Computed values

[DFT-r2SCAN] NiPdZn6 [P4/mmm]: real part of the dielectric constant at a wavelength of 633 nm = -2.4, imaginary part of the relative permittivity at 633 nm = 11
[DFT-r2SCAN] NiPtSb₄ [P2/m]: real part of the dielectric constant at a wavelength of 633 nm = 11, imaginary part of the relative permittivity at 633 nm = 34
[DFT-r2SCAN] Sc₄RhAu₂Zn [R3̄m]: real part of the dielectric constant at a wavelength of 633 nm = -2.9, imaginary part of the relative permittivity at 633 nm = 9.2
[DFT-r2SCAN] Ca₂ScPt₂ [C2/c]: real part of the dielectric constant at a wavelength of 633 nm = -7.0, imaginary part of the relative permittivity at 633 nm = 13
[DFT-r2SCAN] YMgPd2Ga2 [P-3m1]: real part of the dielectric constant at a wavelength of 633 nm = -12, imaginary part of the relative permittivity at 633 nm = 9.8
[DFT-r2SCAN] Ca₂Zn₄InAl₃ [P4̄m2]: real part of the dielectric constant at a wavelength of 633 nm = 4.3, imaginary part of the relative permittivity at 633 nm = 21
[DFT-r2SCAN] HfZrPd [I4mm]: real part of the dielectric constant at a wavelength of 633 nm = -3.1, imaginary part of the relative permittivity at 633 nm = 33
[r²SCAN+rVV10] α-AuSe [C2/m]: real part of the dielectric constant at a wavelength of 633 nm = 2.8, imaginary part of the relative permittivity at 633 nm = 11
[DFT-r2SCAN] ScHfSe₃ [C2/m]: real part of the dielectric constant at a wavelength of 633 nm = 5.9, imaginary part of the relative permittivity at 633 nm = 1.9
[DFT-r2SCAN] Sc₂Hf₂Zr₅ [C2/m]: real part of the dielectric constant at a wavelength of 633 nm = -6.2, imaginary part of the relative permittivity at 633 nm = 16
[DFT-r2SCAN] MoNi₆Cu [P4/mmm]: real part of the dielectric constant at a wavelength of 633 nm = -13, imaginary part of the relative permittivity at 633 nm = 39
[DFT-r2SCAN] Hf₂NbZn [P4/mmm]: real part of the dielectric constant at a wavelength of 633 nm = 1.7, imaginary part of the relative permittivity at 633 nm = 16
[DFT-r2SCAN] Sr₄Pd₂Pt [R3̄m]: real part of the dielectric constant at a wavelength of 633 nm = 1.7, imaginary part of the relative permittivity at 633 nm = 15
[DFT-r2SCAN] LaSc₂Pd₄Zn [R3̄m]: real part of the dielectric constant at a wavelength of 633 nm = -6.5, imaginary part of the relative permittivity at 633 nm = 8.1
[DFT-r2SCAN] YHf₄S₈ [R3̄m]: real part of the dielectric constant at a wavelength of 633 nm = 5.1, imaginary part of the relative permittivity at 633 nm = 1.2
[DFT-r2SCAN] Ag₂Au₇Ge₂ [Immm]: real part of the dielectric constant at a wavelength of 633 nm = -16, imaginary part of the relative permittivity at 633 nm = 17
[DFT-r2SCAN] B2 ScMg [Pm3̄m]: real part of the dielectric constant at a wavelength of 633 nm = -3.2, imaginary part of the relative permittivity at 633 nm = 18
[DFT-r2SCAN] Mg₂NiAuN [P4/mmm]: real part of the dielectric constant at a wavelength of 633 nm = -2.4, imaginary part of the relative permittivity at 633 nm = 19
[DFT-r2SCAN] La₃Cu₂In₇ [Cmmm]: real part of the dielectric constant at a wavelength of 633 nm = -4.1, imaginary part of the relative permittivity at 633 nm = 19
[DFT-r2SCAN] Y₃Au₂Ga₄ [C2/m]: real part of the dielectric constant at a wavelength of 633 nm = -2.9, imaginary part of the relative permittivity at 633 nm = 20
[DFT-r2SCAN] HfPdAuGa [F-43m]: real part of the dielectric constant at a wavelength of 633 nm = -8.1, imaginary part of the relative permittivity at 633 nm = 17
[DFT-r2SCAN] VMo₂Al [P4₂/mmc]: real part of the dielectric constant at a wavelength of 633 nm = 3.5, imaginary part of the relative permittivity at 633 nm = 31
[DFT-r2SCAN] DyRhGe [Pnma]: real part of the dielectric constant at a wavelength of 633 nm = 6.2, imaginary part of the relative permittivity at 633 nm = 14
[DFT-r2SCAN] ZrIrPdGa [F4̄3m]: real part of the dielectric constant at a wavelength of 633 nm = 3.1, imaginary part of the relative permittivity at 633 nm = 15
[DFT-r2SCAN] Hf4ZnC2N [R-3m]: real part of the dielectric constant at a wavelength of 633 nm = 5.4, imaginary part of the relative permittivity at 633 nm = 16
[DFT-r2SCAN] La6In5Al [Immm]: real part of the dielectric constant at a wavelength of 633 nm = -1.8, imaginary part of the relative permittivity at 633 nm = 21
[r²SCAN+rVV10] Sb₈Se₉ [R3̄m]: real part of the dielectric constant at a wavelength of 633 nm = 22, imaginary part of the relative permittivity at 633 nm = 31
[r²SCAN+rVV10] LaYTe₂ [R3̄m]: real part of the dielectric constant at a wavelength of 633 nm = -1.4, imaginary part of the relative permittivity at 633 nm = 3.8
[DFT-r2SCAN] Ti₂Rh₂Au [P4/mbm]: real part of the dielectric constant at a wavelength of 633 nm = 8.2, imaginary part of the relative permittivity at 633 nm = 25
[r²SCAN+rVV10] P₂Te [C2/m]: real part of the dielectric constant at a wavelength of 633 nm = 6.7, imaginary part of the relative permittivity at 633 nm = 7.5
[DFT-r2SCAN] ZrTi₂Fe [P4/mmm]: real part of the dielectric constant at a wavelength of 633 nm = -0.97, imaginary part of the relative permittivity at 633 nm = 24
[DFT-r2SCAN] Sc₃Pd₂Al₃Si [P6̄2m]: real part of the dielectric constant at a wavelength of 633 nm = -3.5, imaginary part of the relative permittivity at 633 nm = 21